When Cl_O in Cd2(SO4)(OH)2 (C2/c) (Wyckoff position 8f (0.18, 0.13, 0.8), at the chemical potential limit most favorable to the defect) is calculated with r2SCAN with HSE06 band edges, the formation energy with Fermi level at valence band top (charge +1) is -1.34 eV and the formation energy with Fermi level at valence band top (charge -1) is 6.31 eV. When diffusion of interstitial C in wurtzite aluminum nitride (P63mc) (q = +2) is calculated with DFT (r2SCAN), the migration barrier (within the (0 0 1) plane) is 1.42 eV and the upper bound on the migration barrier (in all three dimensions) is 2.13 eV. When Ru2HfSn (P4/mmm) is calculated with DFT (r2SCAN), the field gradient Vzz (Ru) is 2.84 ×10²¹ V/m², the field gradient's asymmetry (Ru) is 0.88, the quadrupole coupling size (Ru) is 31.6 MHz, the highest NQR line (Ru) is 8.51 MHz, the field gradient Vzz (Hf) is -8.63 ×10²¹ V/m² and the field gradient's asymmetry (Hf) is 0.00. We ran DFT (r2SCAN) on Hf2FeRh (P4/mmm) and found that its magnetic moment is 0.20 μB per atom. We ran r2SCAN+rVV10 on the 121Sb Mössbauer spectrum of antimony(III) oxyfluoride (Pnma) and found that its isomer shift against InSb (Sb) is -6.58 mm/s, its quadrupole coupling (Sb) is 17.41 mm/s, its field gradient Vzz (Sb) is -39.7 ×10²¹ V/m² and its field gradient's asymmetry (Sb) is 0.30. When Pu3Pb (Pm-3m) is calculated with DFT (r2SCAN), the unscreened plasma energy of free electrons is 2.40 eV, the lowest plasmon is 11.65 eV, the sunlight absorbed by an opaque piece is 44 %, the daylight through a 10 nm film is 18 % and the mean interband ε2 from 800 to 2500 nm is 31. We ran HISS on Fr4Na4Te3Se (I4mm) ([110] axis strained uniaxially by +3%) and found that its computed smallest direct gap is 2.770 eV, its energy relative to the unstrained cell is 2.498 meV/atom and its uniaxial stress, positive in tension is 0.671 GPa. We ran r2SCAN+rVV10 on NaRuH2Cl8 (C2/m) and found that its elastic constant (C44) is 7.5 GPa, its elastic constant (C55) is 7.4 GPa, its elastic constant (C66) is 9.4 GPa, its elastic constant (C15) is -0.6 GPa, its elastic constant (C25) is -0.9 GPa and its elastic constant (C35) is 1.9 GPa.